[MACE-MPA-0 (machine-learned potential)] MnAlSi (manganese aluminum silicide) (space group P4/nmm, No. 129): unit cell volume = 84.05 Å³, number of formula units Z = 2
[r2SCAN+U] NiFeVO₄ (nickel iron vanadium oxide) (space group Imma, No. 74): unit cell volume (Z = 4) = 294.0 Å³
[r²SCAN] Na4Ga3Si3O12Br (space group P-43n): unit cell volume (Z = 2) = 729.1 Å³
[r2SCAN-L] RbSrH₂F (space group P4/mmm, No. 123): unit cell volume (Z = 1) = 106.7 Å³
[LDA] hcp Fe: unit cell volume (2 atoms) = 19.14 Å³, volume per atom = 9.571 Å³
[GGA-PBE] ordered Zr₀.₅Ti₀.₅O₂ (space group Cmmm, No. 65): unit cell volume = 142.2 Å³, number of atoms in the cell = 12, volume per atom = 11.85 Å³
[r2SCAN+D3(BJ)] CuF₂ (copper fluoride) (space group Pbca, No. 61): unit cell volume (12 atoms) = 129.3 Å³
[HSE] KPdF₃ (potassium palladium fluoride) (space group Pm3̄m, No. 221): unit cell volume (5 atoms) = 79.05 Å³
[GGA-PBEsol] intermetallic CoNi (space group Pm3̄m, No. 221): unit cell volume = 21.05 Å³, number of atoms in the cell = 2
[PET-OMAD-S (machine-learned potential)] CdAlInSe₄ (cadmium aluminum indium selenide) (space group I4̄, No. 82): unit cell volume = 370.6 Å³, number of atoms in the cell = 14
[GGA-PBEsol] MnCoSi (space group F-43m): unit cell volume = 153.1 Å³, number of formula units Z = 4
[MS1] Ca2PF (space group Pmmn): unit cell volume (8 atoms) = 174.3 Å³, volume per atom = 21.79 Å³
[r²SCAN] intermetallic SrPt₂ZnGa (space group I4̄m2, No. 119): unit cell volume = 199.0 Å³, number of formula units Z = 2
[MACE-MPA-0 (machine-learned potential)] BiNbO4 (space group P2/c): unit cell volume = 163.5 Å³, number of formula units Z = 2
[LDA] YAl₅N₆ (yttrium aluminum nitride) (space group P3m1, No. 156): unit cell volume = 135.3 Å³, number of formula units Z = 1
[MACE-MPA-0 (machine-learned potential)] W₄MoSi₁₀ (tungsten molybdenum silicide) (space group C2/m, No. 12): unit cell volume = 405.6 Å³, number of formula units Z = 2
[GGA-PBEsol] Ni3Ag (space group Pmm2): unit cell volume = 48.17 Å³, number of formula units Z = 1, volume per atom = 12.04 Å³
[SevenNet-l3i5+D3(BJ) (machine-learned potential)] MgSiO₃ (space group Ibam, No. 72): unit cell volume (Z = 8) = 564.5 Å³, volume per atom = 14.11 Å³
[TPSS] intermetallic RbMgBi (space group P4/nmm, No. 129): unit cell volume = 222.1 Å³, number of atoms in the cell = 6, volume per atom = 37.02 Å³
[EAM (force field)] CoPt2Ni (space group Cm): unit cell volume = 101.9 Å³, number of atoms in the cell = 8, volume per atom = 12.74 Å³
[Stillinger-Weber (force field)] Hg6S5Se (space group C222): unit cell volume (Z = 2) = 614.4 Å³
[GGA-PBEsol] orthorhombic PtSi (space group Pnma): unit cell volume = 119.1 Å³, number of formula units Z = 4, volume per atom = 14.89 Å³
[r2SCAN+D3(BJ)] PF₅ (space group P6₃/mmc, No. 194) (remark: doubtful): unit cell volume = 148.8 Å³, number of formula units Z = 2, volume per atom = 12.40 Å³
[HSE12s] Pb₇S₂Se₃Te₂ (space group R3m, No. 160): unit cell volume (hexagonal axes) = 1654 Å³, number of atoms in the cell = 42